Calculated properties

PBE predicts that PrTiO2S in P4/mmm (remark: not the ground state) has a cell volume V (Z = 1) of 75.95 Å³.
r²SCAN predicts that Sr2Pt2In in C2/c has a unit-cell volume of 503.8 Å³ and a number of atoms in the cell of 20.
r²SCAN gives Heusler LiPd2Ge in Fm-3m a cell volume (Z = 4) of 219.8 Å³ and a volume per atom of 13.74 Å³.
PBEsol gives antifluorite Rb2S in Fm-3m a unit cell volume (12 atoms) of 450.4 Å³.
r2SCAN+rVV10 gives TlBa2InS4 in Ama2 a unit cell volume of 867.8 Å³, a number of atoms in the cell of 32 and a volume per atom of 27.12 Å³.
PBEsol predicts that Ca5Ir3S6O6 in P-62m has a conventional cell volume (Z = 1) of 337.0 Å³.
HSE06 gives Zn2BeO3 in Imm2 a unit cell volume (Z = 2) of 119.5 Å³.
BEEF-vdW predicts that W4Cu in I4/mmm has a cell volume (10 atoms) of 154.9 Å³.
LDA gives PbSi4C5 in I-4 a unit cell volume of 223.2 Å³, a number of atoms in the cell of 20 and a volume per atom of 11.16 Å³.
r²SCAN predicts that CoGa2O4 in Imma has a unit-cell volume of 285.9 Å³, a number of formula units Z of 4 and a volume per atom of 10.21 Å³.
MACE-MPA-0 (machine-learned potential) gives CdZnO2 in P3m1 a cell volume (4 atoms) of 58.33 Å³.
PET-MAD-S 1.6 (machine-learned potential) gives α-Ca a cell volume V (4 atoms) of 172.5 Å³.
r2SCAN+U gives Tl2BaNp3O12 in C2/m a conventional cell volume of 641.2 Å³ and a number of atoms in the cell of 36.
LDA gives BiAlSb2Te6 in R3m a unit cell volume (hexagonal axes) of 910.4 Å³, a number of formula units Z of 3 and a volume per atom of 30.35 Å³.
r²SCAN gives Fe2Pt3Ni4 in C2/m a cell volume V (Z = 2) of 227.5 Å³ and a volume per atom of 12.64 Å³.
r2SCAN+rVV10 predicts that InAsS in P2_1/m has a conventional cell volume (6 atoms) of 143.1 Å³ and a volume per atom of 23.85 Å³.
HSE06 gives InGa3P2Bi2 in Pm a unit cell volume of 215.0 Å³ and a number of formula units Z of 1.
r2SCAN+SOC predicts that CaLiAuAl in Cmc2_1 has a cell volume of 337.9 Å³ and a number of atoms in the cell of 16.
PET-OMat-S (machine-learned potential) predicts that β-CsCl has a cell volume (8 atoms) of 355.1 Å³.
r²SCAN gives Cu2GaAlSe4 in I-42m a unit cell volume (16 atoms) of 346.9 Å³.
HSE06 predicts that InAl4As2Sb3 in Cm has a volume of the unit cell of 550.7 Å³ and a number of atoms in the cell of 20.
r²SCAN predicts that Th2RhIrP2 in Imm2 has a volume of the conventional unit cell of 239.6 Å³ and a number of atoms in the cell of 12.
r2SCAN+U gives MgCrPuO6 in P-31c a unit-cell volume (18 atoms) of 197.8 Å³.
PBEsol predicts that CoB in Pnma has a cell volume (8 atoms) of 60.14 Å³.